Simulation summary

When Sc-site Ta (TaSc) in pyrochlore Sc2Ge2O7 is calculated with the study of a defect in HSE06 (with r2SCAN's lattice and size correction), the depth of the defect donor level from the conduction band edge (HSE06 hybrid functional) is 1.49 eV, the HSE06 defect acceptor level above the VBM is 5.51 eV and the HSE06-calculated depth ΔE of the deepest defect level from the closer of Ec and Ev is 2.10 eV.
We ran the study of a defect in HSE06 (with r2SCAN's lattice and size correction) on a H interstitial defect (H_{i}) in Ag3TaTe2Se2 in Cmm2 and found that its depth of the defect donor level from the conduction band edge (HSE06 hybrid functional) is 1.29 eV, its HSE06 defect acceptor level above the VBM is 0.74 eV, its HSE06-calculated depth ΔE of the deepest defect level from the closer of Ec and Ev is 0.74 eV and its H⁺ interstitial formation energy at the valence band edge with respect to gas-phase H2 (HSE06 hybrid functional) is 1.54 eV.
When a vacancy on the Se sublattice (VSe) in GaAlSe3 in C2/m is calculated with the study of a defect in HSE06 (with r2SCAN+rVV10's lattice and size correction), the depth of the defect donor level from the conduction band edge (HSE06 hybrid functional) is 1.41 eV, the HSE06 defect acceptor level above the VBM is 2.31 eV and the HSE06-calculated depth ΔE of the deepest defect level from the closer of Ec and Ev is 1.07 eV.
We ran the study of a defect in HSE06 (in r2SCAN+rVV10's lattice) on Ru on Sr's site in SrBi2O4 in C2/m and found that its depth of the defect donor level from the conduction band edge (HSE06 hybrid functional) is 0.95 eV, its HSE06 defect acceptor level above the VBM is 2.83 eV and its HSE06-calculated depth ΔE of the deepest defect level from the closer of Ec and Ev is 1.83 eV.
When In-site Cd (CdIn) in chalcopyrite LiInS2 is calculated with the study of a defect in HSE06 (with r2SCAN+rVV10's lattice and size correction), the depth of the defect donor level from the conduction band edge (HSE06 hybrid functional) is 2.43 eV, the HSE06 defect acceptor level above the VBM is 0.91 eV and the HSE06-calculated depth ΔE of the deepest defect level from the closer of Ec and Ev is 0.91 eV.
When Be-site Ga (GaBe) in ZnBe3Te4 in P-43m is calculated with the study of a defect in HSE06 (with r2SCAN's lattice and size correction), the depth of the defect donor level from the conduction band edge (HSE06 hybrid functional) is 0.74 eV, the HSE06 defect acceptor level above the VBM is 1.95 eV and the HSE06-calculated depth ΔE of the deepest defect level from the closer of Ec and Ev is 0.74 eV.